First-principles data

DFT (r2SCAN) gives CdP3 in Pmmn, no. 59 a daylight transmittance of a 10 nm film of 67 %, a hyperbolic window width of 1.65 eV and a mean imaginary part of the interband dielectric function from 800 to 2500 nm of 0.57. DFT (r2SCAN) predicts that a (100)-oriented WBe22 surface in Fd-3m, no. 227 (Be termination above 4 Be and, on the other side, 4 Be termination above 2 Be) has a γ_avg of 2.51 J/m2 and a mean surface stress (f_xx + f_yy)/2 (tension positive) of 1.6 N/m. hybrid DFT (HSE06) gives the H interstitial complexed with a vacancy on the Hf sublattice in o-hafnium oxide in Pca2_1, no. 29 (remark: the host may rearrange around v_Hf–H_i(+1)) a net spin moment at charge +1 of 0 Bohr magnetons. hybrid DFT (HSE06) predicts that a neutral In vacancy (site 2 of 3) in Ag4CuIn3 in P3m1 (32-atom cell) (remark: doubtful) has a DOS within ~0.4 eV of E_F of 0.226 states/eV per atom. Boltzmann equation in PET-MAD, on a structure that the potential relaxed and DFT didn't gives SrPbTeO6 in P312 (temperature: 300) a coherence (tunnelling) conductivity normalised to total κ_L at 300 K (BTE, MLIP force constants) of 2.00 %, a MLIP-BTE ratio of four-phonon to total scattering for heat-conducting modes at T = 300 K of 6.0 %, a MLIP-BTE mean free path Λ_50 at 50% thermal conductivity accumulation at 300 K of 44.8 nm, a κ_lat (a axis, 300 K, MLIP-BTE) of 6.41 W/m-K, a MLIP-based phonon thermal conductivity in the b direction at 300 K from Boltzmann transport theory of 6.41 W/m-K and a phonon thermal conductivity along the c axis at 300 K from the BTE with an ML potential of 3.66 W/m-K. DFT (r2SCAN) predicts that La2MgNi3Sn4 in P-4m2 has a reflectivity (450 nm) of 44 %, a reflectivity (550 nm) of 47 %, a reflectivity (633 nm) of 46 % and a reflectivity (650 nm) of 46 %. DFT (r2SCAN) gives RaPbSi2O6 in Cmcm, no. 63 (at 300 K) a 90% thermal conductivity accumulation frequency at 100 nm grain size of 599 1/cm. hybrid DFT (HSE06) gives Ru2Si in Fm-3m, no. 225 a minimum optical phonon frequency ω_min at the Γ point (imaginary modes negative) of 159.4 1/cm. DFT (r2SCAN) gives Ca3Ni8Pt in R-3m a shear modulus of elasticity of 55 GPa and a Young's modulus of 144 GPa. DFT (r2SCAN) gives Y2Zn16Ga in R3m, no. 160 a zz component of the Ga electric-field-gradient tensor in its principal axis system of -7.23 ×10²¹ V/m², an EFG asymmetry parameter η at the Ga site of 0.00, a Ga quadrupolar coupling constant C_Q (absolute value) of 29.9 MHz and a highest NQR transition frequency for Ga of 14.9 MHz. DFT (r2SCAN) gives rock salt vanadium carbide (spin-orbit: if heavy) an Allen-Dynes logarithmic average frequency ω_ln (r2SCAN, any SOC correction included) of 28.1 meV, a r2SCAN London penetration depth λ_L in the clean limit, including any SOC correction of 44 nm, an intrinsic coherence length ξ_0 (r²SCAN, SOC-corrected where applicable) of 18 nm, a r2SCAN pairing gap variation over the Fermi surface, with spin-orbit correction if any of 60 % and a r2SCAN λ⟨ω²⟩ with spin-orbit correction where applied of 1402 meV². RPA@r²SCAN predicts that Ca2Ir3Si in R-3m, no. 166 has an enthalpy of formation of -0.6 eV atom⁻¹. MACE-MPA-0 (machine-learned potential) predicts that CoNi3B4 in Cm, no. 8 has a v_t (polycrystal) of 3.901 km s⁻¹ and a Debye temperature Θ_D from the average sound velocity of 652.3 K. DFT (r2SCAN) gives ScGe2 (scandium digermanide) in I4_1/amd, no. 141 a 400–700 nm absorption cross section per volume of a sphere in water in the small-particle limit of 15 μm²/μm³ and a 700–1350 nm absorption cross section per volume of a sphere in water in the small-particle limit of 4.8 μm²/μm³. DFT (r2SCAN) gives ScZr4Os5 in R-3m, no. 166 a magnetic moment of 0.0 μB per atom. hybrid DFT (HSE06) predicts that RbGaSiO4 in P31c, no. 159 has a calculated direct band gap of 5.88 eV and a calculated E_g (with SOC) of 5.87 eV. r²SCAN+U+rVV10 shifted to the HSE06 gap predicts that Tl2MnAcCl8 in P-1, no. 2 has a calculated absorption edge offset above E_g of 0.16 eV, a direct-transition absorption onset at α = 10 × 10⁴ cm⁻¹ of 2.98 eV, a direct optical absorption coefficient α at λ = 589 nm of 2.5 per μm and an ideal solar cell efficiency η (thickness L = 0.5 μm, direct absorption) of 22.3 %. DFT (r2SCAN) predicts that TiMoN2 in Pmmn has a signed spin polarisation of the current (majority +, minority −) of 0.00 %, a minimum plasma energy ħω_p over all directions of 2.16 eV, a largest principal plasma frequency of 2.38 eV, a ρλ figure of merit of 33.6 10⁻¹⁶ Ω m², a best-axis ρλ product of 30.3 10⁻¹⁶ Ω m² and a resistivity × electron MFP, worst axis of 39.3 10⁻¹⁶ Ω m². DFT (r2SCAN) gives the 193Ir Mössbauer effect in Mg2Ir3Zn6 in C2/m, no. 12 an average isomer shift relative to Ir metal of -0.48 mm/s. hybrid DFT (HSE06) predicts that the H interstitial in a-N57.14Si42.86 (mean over sites) (remark: this method missed its lab check in oxides; a learned potential made the glass; only 2 of 12 sites gave a value) has a vertical defect level above E_v, charge state 0 to +1 of 0.14 eV and an unrelaxed charge transition level, energy below E_CBM, 0 → +1 in the 0 geometry of 4.14 eV. DFT (r2SCAN) predicts that Fe59Hf9B32 metallic glass (at.%) (remark: a learned potential made the glass) has a c_v (harmonic, 100 K) of 0.189 J/(g K), a c_v (harmonic, 150 K) of 0.273 J/(g K), a c_v (harmonic, 200 K) of 0.328 J/(g K), a c_v (harmonic, 250 K) of 0.365 J/(g K), a c_v (harmonic, 300 K) of 0.391 J/(g K) and a c_v (harmonic, 400 K) of 0.422 J/(g K). DFT (r2SCAN) predicts that La4RuCu in C2/c, no. 15 has a 3d-projected electron count per Cu site in the occupied bands of 9.7 and a centroid of the occupied Cu 3d PDOS (E_F = 0) of -3.06 eV. DFT-PBEsol predicts that BeAg2GeS4 in I-4, no. 82 has a hole effective mass (harmonic mean over directions) of 0.497 m₀, an isotropic shear modulus μ (Hill approximation) of 24.01 GPa, a Hill Young's modulus E_H of 65.15 GPa, an elastic tensor component C11 of 102.8 GPa and an elastic tensor component C12 of 68.39 GPa. r²SCAN+rVV10 predicts that C13H13ClN4O6 in P-1, no. 2 has a 2p-projected electron count per C site in the occupied bands of 2.6, a normalized first moment of the occupied C 2p projected density of states about the VBM of -5.03 eV, a 1s-projected electron count per H site in the occupied bands of 0.6, a normalized first moment of the occupied H 1s projected density of states about the VBM of -5.78 eV, a 2p-projected electron count per O site in the occupied bands of 4.6 and a normalized first moment of the occupied O 2p projected density of states about the VBM of -3.58 eV.